crystal & space group & system & method & result & experiment \\
\hline
Ca2H(BH4)3 & Pm & - & r2SCAN meta-GGA & magnetic moment per atom 0.00 μB/atom & - \\
ordered Ta0.5Nb0.5C & R-3m & - & PET-OMAD-S (machine-learned potential) & incompressibility 290 GPa & - \\
Bi4CuCa2Li & P-4m2 & - & r2SCAN+rVV10, from the optical spectrum & plasma frequency of the Drude term 4.71 eV & - \\
CoWSi & P4122 & - & r2SCAN meta-GGA & formation energy -0.33 eV atom⁻¹ & - \\
B2AsSb & P-4m2 & under biaxial strain of -0.75% in the (001) plane & DFT (PBEsol) & unit-cell parameter a 3.508 Å; unit-cell parameter c 5.043 Å; D_calc 5.839 g cm⁻³; average nearest-neighbour interatomic distance 2.132 Å; shortest center-to-vertex distance in the Sb coordination polyhedron 2.222 Å; distance from antimony to the furthest atom in its first coordination sphere 2.222 Å & - \\
Cu3Au-type Ni3Mn & - & double counting: fixed, kelvin: 600 & PBEsol+DMFT at 600 K with a fixed double counting, paramagnetic & paramagnetic DMFT band gap 0.0 eV; max. long-lived local moment mz (DMFT, PM phase) 3.4 Bohr magnetons; highest DMFT-calculated instantaneous local moment along the quantization axis 3.61 Bohr magnetons & Ni3Mn (ordered fcc, Pm-3m): band gap = 0 eV (metallic, no gap) \\
AuThSi & P-6m2 & - & r2SCAN meta-GGA & electrical resistivity of a square nanowire 8 nm wide at room temperature (r2SCAN) 127.3 micro-ohm cm & - \\
LiAlSi & F-43m & - & HSE06 hybrid DFT & calculated minimum vertical band gap 2.304 eV & - \\
TlVF3 & P63/mmc & - & r2SCAN+rVV10 & volume 14.9 Å^3/atom & - \\
Al5VTaTi & P4/mmm & - & DFT-LDA & calculated electronic band gap 0.00 eV & - \\
HfCs2I6 & P-3m1 & - & r2SCAN+rVV10 & D_calc 5.20 g cm⁻³; energy above the lowest-energy combination of other phases 21 meV atom⁻¹; cohesive energy (E_coh) 3.32 eV atom⁻¹ & - \\
BaCdSbH & P3m1 & - & r2SCAN with independent particles and r2SCAN's gap & IPA optical dielectric constant 10.20; spread of the absorption onset energy E_onset between polarisations 0.28 eV & - \\